compound & space group & theory & unit cell volume [Å³] & number of formula units Z & volume per atom [Å³] \\
\hline
lithium beryllium phosphide (LiBeP) & P4/nmm, No. 129 & PBE & 77.92 & 2 & 12.99 \\